Compound & Symmetry & Case & Functional & Remark & Mean outward relaxation of the nearest neighbours around the defect [Å] & Largest displacement of a host atom [Å] \\
\hline
Ge₄La₃Pt₄ & Immm, #71 & neutral Ge vacancy defect (Vac_Ge) (3-fold site), 33-atom supercell & r2SCAN & - & 0.011 & 0.132 \\
Mo₂NbS₈Ti & Imm2, #44 & neutral Mo vacancy defect (Vac_Mo), 24-atom supercell & r²SCAN+D3(BJ) & doubtful: the cell, or its vacuum, may be too small for this result & 0.102 & 0.635 \\